Task: estimate the r²SCAN with HSE06's shift result for a-In0.68Ge0.19Zn0.13O1.53 (remark: a learned potential made the glass).
Answer: refractive index at a wavelength of 633 nm 2.069

Task: estimate the r²SCAN+rVV10 result for monoclinic C12H7CeN2O7 (#9).
Answer: energy above the convex hull 184 meV/atom, cohesive energy per atom 5.66 eV per atom and density 2.46 g/cc